Zr3Ru4P4 (space group Immm)
functional: r2SCAN
imaginary dielectric function ε2 (interband only) at 3 eV: 18
imaginary dielectric function ε2 (interband only) at 5 eV: 12

YPd5Ga7 (space group Imm2, no. 44)
functional: r2SCAN
imaginary dielectric function ε2 (interband only) at 0.5 eV: 97
imaginary dielectric function ε2 (interband only) at 0.75 eV: 78
imaginary dielectric function ε2 (interband only) at 1 eV: 47
imaginary dielectric function ε2 (interband only) at 1.25 eV: 31
imaginary dielectric function ε2 (interband only) at 1.5 eV: 24
imaginary dielectric function ε2 (interband only) at 2 eV: 17

Nb4MoSb4 (space group I4/m, no. 87)
functional: r2SCAN
imaginary dielectric function ε2 (interband only) at 3 eV: 18
imaginary dielectric function ε2 (interband only) at 5 eV: 12

TaMo2Se6 (space group C2/m, no. 12)
functional: r²SCAN+rVV10
imaginary dielectric function ε2 (interband only) at 0.5 eV: 23
imaginary dielectric function ε2 (interband only) at 0.75 eV: 21
imaginary dielectric function ε2 (interband only) at 1 eV: 13
imaginary dielectric function ε2 (interband only) at 1.25 eV: 7.2
imaginary dielectric function ε2 (interband only) at 1.5 eV: 7.0
imaginary dielectric function ε2 (interband only) at 2 eV: 8.1

Sc2Ir5InB2 (space group P4/mbm, no. 127)
functional: r2SCAN
imaginary dielectric function ε2 (interband only) at 3 eV: 14
imaginary dielectric function ε2 (interband only) at 5 eV: 12

ordered Ta0.1875Nb0.8125 (space group Amm2, no. 38)
functional: r2SCAN
imaginary dielectric function ε2 (interband only) at 3 eV: 19
imaginary dielectric function ε2 (interband only) at 5 eV: 23

Ba5Zn3 (space group P4/mmm, no. 123)
functional: r²SCAN+rVV10
imaginary dielectric function ε2 (interband only) at 3 eV: 4.5
imaginary dielectric function ε2 (interband only) at 5 eV: 2.8

WPd6Cu5 (space group Cmmm, no. 65)
functional: r2SCAN
imaginary dielectric function ε2 (interband only) at 3 eV: 15
imaginary dielectric function ε2 (interband only) at 5 eV: 5.9

ordered Zr0.5Ti0.5Co (space group Fm-3m, no. 225)
functional: r2SCAN
imaginary dielectric function ε2 (interband only) at 3 eV: 19
imaginary dielectric function ε2 (interband only) at 5 eV: 11

Ni6RhZn (space group Fmmm, no. 69)
functional: r2SCAN
imaginary dielectric function ε2 (interband only) at 3 eV: 12
imaginary dielectric function ε2 (interband only) at 5 eV: 5.3

Ce2MgNi2 (space group P4/mbm, no. 127)
functional: r2SCAN
imaginary dielectric function ε2 (interband only) at 0.5 eV: 93
imaginary dielectric function ε2 (interband only) at 0.75 eV: 53
imaginary dielectric function ε2 (interband only) at 1 eV: 39
imaginary dielectric function ε2 (interband only) at 1.25 eV: 31
imaginary dielectric function ε2 (interband only) at 1.5 eV: 25
imaginary dielectric function ε2 (interband only) at 2 eV: 21

Sc4Rh5In (space group P4/mmm)
functional: r2SCAN
imaginary dielectric function ε2 (interband only) at 3 eV: 8.1
imaginary dielectric function ε2 (interband only) at 5 eV: 13

Mg2Au2Bi (space group P4/mbm, no. 127)
functional: r2SCAN
imaginary dielectric function ε2 (interband only) at 3 eV: 9.8
imaginary dielectric function ε2 (interband only) at 5 eV: 4.4

Sr3Pd7B2 (space group R-3m, no. 166)
functional: r2SCAN
imaginary dielectric function ε2 (interband only) at 3 eV: 9.6
imaginary dielectric function ε2 (interband only) at 5 eV: 5.5

AgZn2Al (space group R-3m, no. 166)
functional: r2SCAN
imaginary dielectric function ε2 (interband only) at 3 eV: 10
imaginary dielectric function ε2 (interband only) at 5 eV: 2.2

CaLaPd4Ga2 (space group P-6m2, no. 187)
functional: r2SCAN
imaginary dielectric function ε2 (interband only) at 0.5 eV: 93
imaginary dielectric function ε2 (interband only) at 0.75 eV: 39
imaginary dielectric function ε2 (interband only) at 1 eV: 18
imaginary dielectric function ε2 (interband only) at 1.25 eV: 11
imaginary dielectric function ε2 (interband only) at 1.5 eV: 8.9
imaginary dielectric function ε2 (interband only) at 2 eV: 7.7

AgZnAl4 (space group C2/m)
functional: r2SCAN
imaginary dielectric function ε2 (interband only) at 0.5 eV: 118
imaginary dielectric function ε2 (interband only) at 0.75 eV: 65
imaginary dielectric function ε2 (interband only) at 1 eV: 47
imaginary dielectric function ε2 (interband only) at 1.25 eV: 45
imaginary dielectric function ε2 (interband only) at 1.5 eV: 39
imaginary dielectric function ε2 (interband only) at 2 eV: 29

Mg6InSn (space group P4/mmm, no. 123)
functional: r2SCAN
imaginary dielectric function ε2 (interband only) at 0.5 eV: 45
imaginary dielectric function ε2 (interband only) at 0.75 eV: 18
imaginary dielectric function ε2 (interband only) at 1 eV: 38
imaginary dielectric function ε2 (interband only) at 1.25 eV: 43
imaginary dielectric function ε2 (interband only) at 1.5 eV: 37
imaginary dielectric function ε2 (interband only) at 2 eV: 29

Mg2NbRh2 (space group Cmmm)
functional: r2SCAN
imaginary dielectric function ε2 (interband only) at 3 eV: 13
imaginary dielectric function ε2 (interband only) at 5 eV: 8.9

Hf4C3As (space group P6_3/mmc, no. 194)
functional: r2SCAN
imaginary dielectric function ε2 (interband only) at 3 eV: 12
imaginary dielectric function ε2 (interband only) at 5 eV: 9.4

LaPd2Ge2 (space group I4/mmm, no. 139)
functional: r2SCAN
imaginary dielectric function ε2 (interband only) at 0.5 eV: 43
imaginary dielectric function ε2 (interband only) at 0.75 eV: 31
imaginary dielectric function ε2 (interband only) at 1 eV: 20
imaginary dielectric function ε2 (interband only) at 1.25 eV: 13
imaginary dielectric function ε2 (interband only) at 1.5 eV: 12
imaginary dielectric function ε2 (interband only) at 2 eV: 7.5

CaPd (space group Pnma, no. 62)
functional: r2SCAN
imaginary dielectric function ε2 (interband only) at 3 eV: 6.7
imaginary dielectric function ε2 (interband only) at 5 eV: 4.5

MoCr (space group Imma, no. 74)
functional: r2SCAN
imaginary dielectric function ε2 (interband only) at 3 eV: 28
imaginary dielectric function ε2 (interband only) at 5 eV: 15

Ca3MgAu2 (space group Immm, no. 71)
functional: r2SCAN
imaginary dielectric function ε2 (interband only) at 3 eV: 2.6
imaginary dielectric function ε2 (interband only) at 5 eV: 3.8

Sc6SbAs2Te3 (space group C2/m, no. 12)
functional: r2SCAN
imaginary dielectric function ε2 (interband only) at 0.5 eV: 36
imaginary dielectric function ε2 (interband only) at 0.75 eV: 7.8
imaginary dielectric function ε2 (interband only) at 1 eV: 6.0
imaginary dielectric function ε2 (interband only) at 1.25 eV: 8.5
imaginary dielectric function ε2 (interband only) at 1.5 eV: 9.1
imaginary dielectric function ε2 (interband only) at 2 eV: 8.4

Ti3RuIr2 (space group P4/mmm, no. 123)
functional: r2SCAN
imaginary dielectric function ε2 (interband only) at 0.5 eV: 48
imaginary dielectric function ε2 (interband only) at 0.75 eV: 33
imaginary dielectric function ε2 (interband only) at 1 eV: 26
imaginary dielectric function ε2 (interband only) at 1.25 eV: 23
imaginary dielectric function ε2 (interband only) at 1.5 eV: 21
imaginary dielectric function ε2 (interband only) at 2 eV: 27

Y3As2 (space group P-3m1, no. 164)
functional: r²SCAN+rVV10
imaginary dielectric function ε2 (interband only) at 0.5 eV: 13
imaginary dielectric function ε2 (interband only) at 0.75 eV: 18
imaginary dielectric function ε2 (interband only) at 1 eV: 21
imaginary dielectric function ε2 (interband only) at 1.25 eV: 23
imaginary dielectric function ε2 (interband only) at 1.5 eV: 13
imaginary dielectric function ε2 (interband only) at 2 eV: 8.1

Zr5P2S4 (space group R-3m)
functional: r²SCAN+rVV10
imaginary dielectric function ε2 (interband only) at 0.5 eV: 59
imaginary dielectric function ε2 (interband only) at 0.75 eV: 29
imaginary dielectric function ε2 (interband only) at 1 eV: 22
imaginary dielectric function ε2 (interband only) at 1.25 eV: 28
imaginary dielectric function ε2 (interband only) at 1.5 eV: 30
imaginary dielectric function ε2 (interband only) at 2 eV: 21

Ca2Rh3IrP4 (space group P-4m2, no. 115)
functional: r2SCAN
imaginary dielectric function ε2 (interband only) at 0.5 eV: 59
imaginary dielectric function ε2 (interband only) at 0.75 eV: 38
imaginary dielectric function ε2 (interband only) at 1 eV: 30
imaginary dielectric function ε2 (interband only) at 1.25 eV: 26
imaginary dielectric function ε2 (interband only) at 1.5 eV: 21
imaginary dielectric function ε2 (interband only) at 2 eV: 15

Pt3Pb2Se2 (space group Cmcm, no. 63)
functional: r2SCAN
imaginary dielectric function ε2 (interband only) at 0.5 eV: 26
imaginary dielectric function ε2 (interband only) at 0.75 eV: 27
imaginary dielectric function ε2 (interband only) at 1 eV: 19
imaginary dielectric function ε2 (interband only) at 1.25 eV: 19
imaginary dielectric function ε2 (interband only) at 1.5 eV: 19
imaginary dielectric function ε2 (interband only) at 2 eV: 19

CaPd4InSn2 (space group R-3m, no. 166)
functional: r2SCAN
imaginary dielectric function ε2 (interband only) at 3 eV: 11
imaginary dielectric function ε2 (interband only) at 5 eV: 6.9

Y2Pt8As (space group Amm2)
functional: r2SCAN
imaginary dielectric function ε2 (interband only) at 3 eV: 12
imaginary dielectric function ε2 (interband only) at 5 eV: 7.1